Simulation summary

Task: estimate the HSE result for Mg₄SnTeSe₄ (space group Cm, monoclinic).
Answer: unit cell volume 586.2 Å³ and number of atoms in the cell 20

Task: estimate the r2SCAN+rVV10 result for VGe₂ (space group P6₂22, hexagonal).
Answer: unit cell volume 128.6 Å³ and number of formula units Z 3

Task: estimate the rVV10 result for C7H5P (space group Pc).
Answer: unit cell volume (26 atoms) 307.2 Å³

Q: What does HSE give for LaAlGe₂ (space group P3̄m1, trigonal)?
A: The unit cell volume is 183.6 Å³ and the number of formula units Z is 2.

Q: What does r²SCAN give for PdCu₄Ag₂In₂ (space group C2/m, monoclinic)?
A: The unit cell volume (Z = 2) is 274.8 Å³.

Task: estimate the GGA-PBE result for PbCaHf₂O₆ (space group I4̄2m, tetragonal).
Answer: unit cell volume (Z = 2) 273.9 Å³

Task: estimate the r²SCAN result for Ho4CoNi3 (space group Pm).
Answer: unit cell volume (Z = 1) 156.4 Å³

Task: estimate the r²SCAN result for YReOs (space group P3m1).
Answer: unit cell volume (Z = 4) 218.5 Å³

Q: What does optB88-vdW give for Ti₂TaVC₄ (space group P2/m, monoclinic)?
A: The unit cell volume is 81.59 Å³ and the number of atoms in the cell is 8.

Task: estimate the LDA result for VRu₂Ga (space group Fm3̄m, cubic).
Answer: unit cell volume (16 atoms) 205.8 Å³

Task: estimate the PET-MAD-S 1.6 (machine-learned potential) result for monoclinic GaAlO3 (space group C2/m).
Answer: unit cell volume (Z = 4) 197.0 Å³

Task: estimate the GGA-PBE result for Ti2ZrMoSi4 (space group Pmm2).
Answer: unit cell volume (Z = 1) 126.6 Å³

Q: What does r²SCAN give for Hf2Ni3CuGa2 (space group P3m1)?
A: The unit cell volume is 114.1 Å³, the number of formula units Z is 1 and the volume per atom is 14.27 Å³.

Q: What does r2SCAN+U give for NiCo₂O₆ (space group C2/m, monoclinic)?
A: The unit cell volume is 187.2 Å³, the number of formula units Z is 2 and the volume per atom is 10.40 Å³.

Q: What does MACE-MPA-0 (machine-learned potential) give for Ta₂Mo₃ (space group Fmmm, orthorhombic)?
A: The unit cell volume is 334.3 Å³, the number of atoms in the cell is 20 and the volume per atom is 16.71 Å³.

Q: What does GGA-PBEsol give for H₂Cd₂O₂BrCl (space group P3m1, trigonal)?
A: The unit cell volume is 123.1 Å³ and the number of atoms in the cell is 8.

Task: estimate the r²SCAN result for Tm₅ZrMnCo₉Si₂ (space group P3m1, trigonal).
Answer: unit cell volume (18 atoms) 266.4 Å³ and volume per atom 14.80 Å³

Q: What does GGA-PBE give for CuAu-type InGaAs₂?
A: The unit cell volume (4 atoms) is 106.4 Å³.

Task: estimate the r²SCAN result for Hf₁₂Sn₃TaO₃₂ (space group C2, monoclinic).
Answer: unit cell volume 1176 Å³ and number of atoms in the cell 96

Q: What does r²SCAN give for Nb2AlC MAX phase (space group P63/mmc)?
A: The unit cell volume (8 atoms) is 116.4 Å³.

Task: estimate the r2SCAN+rVV10 result for CdI2-type SnSe₂.
Answer: unit cell volume 79.22 Å³ and number of formula units Z 1

Task: estimate the r²SCAN result for Mg₇CrO₂(O₂)₇ (space group P1, triclinic).
Answer: unit cell volume (Z = 1) 226.8 Å³

Task: estimate the MACE-MPA-0 (machine-learned potential) result for ScYO3 (space group R-3c).
Answer: unit cell volume (hexagonal axes) 436.5 Å³ and number of formula units Z 6

Task: estimate the r2SCAN+rVV10 result for MgNi₈Zn₁₁Ge₄ (space group P1, triclinic).
Answer: unit cell volume 312.0 Å³ and number of formula units Z 1

Q: What does r2SCAN+rVV10 give for Mg₅InBi₄ (space group P3̄m1, trigonal)?
A: The unit cell volume (Z = 1) is 286.1 Å³.

Task: estimate the MACE-MPA-0 (machine-learned potential) result for Cs₂RbI₃ (space group P3̄m1, trigonal).
Answer: unit cell volume (Z = 1) 337.3 Å³

Q: What does r²SCAN give for HgInCl (space group F4̄3m, cubic)?
A: The unit cell volume (12 atoms) is 386.2 Å³.

Q: What does LDA give for SnMoSe4 (space group P-6m2)?
A: The unit cell volume is 133.2 Å³ and the number of atoms in the cell is 6.

Q: What does r²SCAN give for Ba₂AgAu₂ (space group Immm, orthorhombic)?
A: The unit cell volume is 298.7 Å³, the number of atoms in the cell is 10 and the volume per atom is 29.87 Å³.

Task: estimate the r2SCANh result for MnCrO₄ (space group Pca2₁, orthorhombic).
Answer: unit cell volume (24 atoms) 230.2 Å³

Task: estimate the GGA-PBEsol result for Ag₂InGaTe₄ (space group I4̄2m, tetragonal).
Answer: unit cell volume 502.3 Å³ and number of formula units Z 2

Task: estimate the HSE06+D3(BJ) result for Sb₂N₄Se₃S (space group Cm, monoclinic).
Answer: unit cell volume 478.8 Å³ and number of formula units Z 2